Compound & Space group & System & Theory & Remark & Result \\
\hline
Al5As2GaSb4 & No. 115 & H interstitial (H_i) & r2SCAN+rVV10, against HSE06's band edges & - & defect's donor level, below the conduction-band bottom 1.09 eV; defect's acceptor level, above the valence-band top 0.38 eV; defect's deepest level, from the nearer band edge 0.38 eV; formation energy of interstitial H⁺ at the valence-band top 1.47 eV \\
CaSi2O5 & P-1 & interstitial Co & r2SCAN, against HSE06's band edges & - & defect's donor level, below the conduction-band bottom 2.31 eV; defect's acceptor level, above the valence-band top 5.59 eV; defect's deepest level, from the nearer band edge 2.31 eV \\
BaBi2O6 & No. 162 & O self-interstitial (O_i) & r2SCAN, against HSE06's band edges & - & defect's donor level, below the conduction-band bottom 1.10 eV; defect's deepest level, from the nearer band edge 1.10 eV \\
GaGe2Sb & No. 122 & Na interstitial (Na_i) & a hydrogen-like model (on r2SCAN+rVV10's band mass) & a hydrogen-like estimate & defect's donor level, below the conduction-band bottom 0.00 eV; defect's deepest level, from the nearer band edge 0.00 eV \\
lithiotantite (LiO8Ta3) & - & Tc substituting for Ta (Tc_Ta) & r2SCAN, against HSE06's band edges & - & defect's donor level, below the conduction-band bottom 2.83 eV; defect's acceptor level, above the valence-band top 2.56 eV; defect's deepest level, from the nearer band edge 2.56 eV \\
AcH2I & P-3m1 & As on I's site & r2SCAN+rVV10, against HSE06's band edges & - & defect's donor level, below the conduction-band bottom 2.12 eV; defect's acceptor level, above the valence-band top 2.43 eV; defect's deepest level, from the nearer band edge 1.39 eV \\
CdMgS2 & No. 115 & N substituting for S (N_S) & r2SCAN, against HSE06's band edges & - & defect's donor level, below the conduction-band bottom 2.65 eV; defect's acceptor level, above the valence-band top 0.99 eV; defect's deepest level, from the nearer band edge 0.99 eV \\
KNaCu2TeS & Pmmn & Ni on Cu's site & r2SCAN, against HSE06's band edges & - & defect's donor level, below the conduction-band bottom 2.11 eV; defect's acceptor level, above the valence-band top 1.80 eV; defect's deepest level, from the nearer band edge 0.64 eV; peak of the defect's emission 1.49 eV; defect's classical barrier to capture 1.75 eV \\